With PBEsol, we obtain for Sn₂NbTe₆ in #12 a cell volume of 526.7 Å³ and a number of atoms in the cell of 18. With PBE, we obtain for HfSnO4 in I41md a volume of the conventional unit cell (Z = 4) of 305.7 Å³ and a volume per atom of 12.74 Å³. With PBEsol, we obtain for In₂Ca in #166 a cell volume V (hexagonal axes) of 252.9 Å³ and a number of formula units Z of 3. Calculations on Al₂Ru in #139 with LDA yield a volume of the unit cell (Z = 2) of 80.43 Å³.